DFT results

HSE06 predicts that AgMoO<sub>2</sub>(PO<sub>4</sub>) (No. 14) has a calculated bandgap energy of 3.4 eV.

r2SCAN+rVV10 gives Ta<sub>2</sub>PtSe<sub>7</sub> (No. 12) a total DOS at the Fermi energy calculated with SOC of 0.11 per eV per atom.

r2SCAN predicts that Ru2ZrGa (P4/mmm) has a plasma energy of 5.02 eV, an rms electron group velocity at E<sub>F</sub> of 5.31 ×10⁵ m/s, a ρ<sub>0</sub> × λ of 11.1 ×10⁻¹⁶ Ω m², a lowest free-carrier plasma energy of 4.51 eV, a maximum plasma energy ħω_p of 5.92 eV and a ρλ along the most favorable axis of 8.55 ×10⁻¹⁶ Ω m².

r2SCAN with spin–orbit coupling gives electrons in K<sub>2</sub>PtBr<sub>4</sub> (No. 123) a Seebeck coefficient (1e+18 cm⁻³ doping, 600 K) of -604 μV K⁻¹, a Seebeck coefficient (1e+19 cm⁻³ doping, 600 K) of -407 μV K⁻¹, a Seebeck coefficient (1e+20 cm⁻³ doping, 600 K) of -218 μV K⁻¹ and a Seebeck coefficient (1e+21 cm⁻³ doping, 600 K) of -68 μV K⁻¹.

r2SCAN+rVV10 predicts that Na<sub>2</sub>PuCdSb<sub>2</sub> (No. 26) has a plasma energy of 0.97 eV, an rms electron group velocity at E<sub>F</sub> of 1.72 ×10⁵ m/s, a ρ<sub>0</sub> × λ of 116 ×10⁻¹⁶ Ω m², a lowest free-carrier plasma energy of 0.83 eV, a maximum plasma energy ħω_p of 1.04 eV and a ρλ along the most favorable axis of 85.0 ×10⁻¹⁶ Ω m².

GW (G0W0@HSE06) gives tin incorporated on the lead sublattice in MgPbF<sub>6</sub> (No. 148) (1 out of 4) a calculated largest energy gap near the Fermi level of 7.974 eV and a calculated E<sub>gap</sub> (HOMO-LUMO) of 7.974 eV.

r2SCAN predicts that the (103) facet of YNi<sub>2</sub>Si<sub>2</sub> (No. 139) (Ni termination above Si) has a vacuum work function of 4.1 eV.

r2SCAN predicts that Rh<sub>2</sub>CuSb (No. 225) has an average atomic basin volume of rhodium from Bader analysis of 15.9 Å3, an average atomic basin volume of copper from Bader analysis of 10.9 Å3 and an average atomic basin volume of antimony from Bader analysis of 15.8 Å3.

B1WC gives SiO<sub>2</sub> (No. 182) (+2.4% axial strain in the [0001] direction) a lowest zone-centre optic mode frequency (negative when imaginary) of 42.90 cm⁻¹.

r2SCAN+rVV10 predicts that Br3ClTh (C2/m) has a 6d orbital population per Th atom (occupied states) of 2.1, a 5f orbital population per Th atom (occupied states) of 0.6, a centre of gravity of the occupied Th 5f states with respect to the top of the valence band of -1.30 eV, a 4p orbital population per Br atom (occupied states) of 5.2, a centre of gravity of the occupied Br 4p states with respect to the top of the valence band of -1.69 eV and a 3p orbital population per Cl atom (occupied states) of 5.3.

HSE06 predicts that B substituting for Ge or Si at the NiSi<sub>0.5</sub>Ge<sub>0.5</sub>(10-1)/Si<sub>0.5</sub>Ge<sub>0.5</sub>(111) interface (1.88 x 10^14 cm^-2) (remark: the Fermi level reaches a band edge; an idealized interface; the same calculation in r2SCAN failed its lab check) has a barrier height for electrons (Φ<sub>B</sub>,n) of 0.96 eV and a Φ<sub>Bp</sub> of -0.04 eV.

HSE06 gives Cs2PbCl5Br (I4mm) a calculated bandgap energy of 2.1 eV.

r2SCAN+rVV10 predicts that PdGe<sub>4</sub> (No. 125) has a 4d orbital population per Pd atom (occupied states) of 9.2, a palladium 4d band centre (filled states only, Fermi level at zero) of -4.24 eV, a 4s orbital population per Ge atom (occupied states) of 1.6, a germanium 4s band centre (filled states only, Fermi level at zero) of -8.11 eV, a 4p orbital population per Ge atom (occupied states) of 2.4 and a germanium 4p band centre (filled states only, Fermi level at zero) of -4.02 eV.

r2SCAN predicts that BiVO<sub>4</sub> (No. 5) has a C<sub>44</sub> of 16.3 GPa, a C<sub>55</sub> of 57.7 GPa, a C<sub>66</sub> of 13.7 GPa, a C<sub>15</sub> of 18.1 GPa, a C<sub>25</sub> of -16.4 GPa and a C<sub>35</sub> of 19.2 GPa.

r2SCAN gives LiSr<sub>2</sub>Co<sub>2</sub>N<sub>3</sub> (No. 15) an energy offset ΔE to the next same-spin valence band of 0.07 eV.

r2SCAN shifted to the HSE06 gap predicts that Na<sub>3</sub>LiBe<sub>2</sub>H<sub>8</sub> (No. 164) has a direct absorption edge (α = 1 μm⁻¹) of 6.35 eV, a calculated onset energy in excess of the band gap E<sub>g</sub> of 0.53 eV, a direct absorption edge (α = 10 μm⁻¹) of 6.65 eV, an absorption coefficient at 589 nm from direct transitions of 0.00 per μm and a photovoltaic efficiency limit of a 0.5 μm film from direct optical transitions of 0.0 %.